DFT results

Q: What does r2SCAN+rVV10 give for chalcostibite-type CuSbSe2 (at 300 kelvin)?
A: The wavenumber below which modes carry 50% of the heat in a polycrystal with 100 nm grains is 35 1/cm and the wavenumber below which modes carry 90% of the heat in a polycrystal with 100 nm grains is 74 1/cm.